Simulation summary

According to PET-OMat-S (machine-learned potential), TaW2MoN4 [No. 187] has a volume of the conventional unit cell (Z = 1) of 83.04 Å³. According to r2SCANh, Ca2LaFeO6 [No. 225] (remark: not the ground state) has a volume of the conventional unit cell of 546.3 Å³, a number of formula units Z of 4 and a volume per atom of 13.66 Å³. At the r2SCAN+rVV10 level, HgZnSnTe4 [P-421m] shows a cell volume of 466.2 Å³ and a number of atoms in the cell of 14. At the r2SCAN level, CuScSe2 [C2/m] shows a unit-cell volume of 336.6 Å³, a number of atoms in the cell of 16 and a volume per atom of 21.04 Å³. According to rev-vdW-DF2, AuCd-type MoPt has a unit cell volume (Z = 2) of 60.72 Å³ and a volume per atom of 15.18 Å³. At the r2SCAN level, K4NiSn4 [No. 86] shows a volume of the conventional unit cell (18 atoms) of 646.4 Å³ and a volume per atom of 35.91 Å³. At the OFR2 level, Li2Al [No. 63] shows a conventional cell volume (12 atoms) of 194.5 Å³. At the r2SCAN level, montroseite VO(OH) shows a conventional cell volume (16 atoms) of 139.5 Å³ and a volume per atom of 8.720 Å³. According to r2SCAN, K2(N3)I [P4/mbm] has a cell volume of 284.9 Å³ and a number of formula units Z of 2. According to r2SCAN+U, BaSr3Co4O12 [No. 25] has a conventional cell volume (20 atoms) of 245.2 Å³ and a volume per atom of 12.26 Å³. At the r2SCAN level, NbB12 [No. 225] shows a conventional cell volume (52 atoms) of 395.6 Å³. According to r2SCAN, ScV7O19 [No. 186] has a conventional cell volume (Z = 2) of 1009 Å³ and a volume per atom of 18.68 Å³. At the optB88-vdW level, 3R-NbSe2 shows a volume of the unit cell (hexagonal axes) of 201.9 Å³ and a number of formula units Z of 3. At the HSE06 level, CuAu3Ga2Al2Te8 [P2] shows a conventional cell volume (16 atoms) of 519.7 Å³. According to r2SCAN+rVV10, (NO2)AlF4 [No. 14] has a cell volume V (16 atoms) of 169.1 Å³ and a volume per atom of 10.57 Å³. At the HSE06 level, Cs4BaSrCd2As4 [No. 121] shows a volume of the unit cell of 895.2 Å³ and a number of formula units Z of 2.